Computed values

orthorhombic Bi2 O6 Te1 (Cmce, No. 64) was studied in HSE06 with independent particles, where its HSE06 Abbe number equals 24.4, its electronic contribution to the relative permittivity from HSE06 bands at the independent-particle level equals 4.85 and its α_HSE06(248 nm) equals 18.00 per μm.